{"formula": "Hf2NbB6", "sg": "P6/mmm", "xc": "DFT (r2SCAN)", "unit-cell volume [Å³]": 86.85, "number of formula units Z": 1, "volume per atom [Å³]": 9.650}
{"formula": "MgGa5O8", "sg": "F-43m", "xc": "DFT (r2SCAN)", "unit cell volume (56 atoms) [Å³]": 599.3}
{"formula": "GaScN2", "sg": "R-3m, rhombohedral", "xc": "MACE-MPA-0 (machine-learned potential)", "unit cell volume (hexagonal axes) [Å³]": 126.5, "number of formula units Z": 3}
{"formula": "NbBiO4", "sg": "Cmc2_1, orthorhombic", "xc": "HISS", "cell volume [Å³]": 329.5, "number of atoms in the cell": 24, "volume per atom [Å³]": 13.73}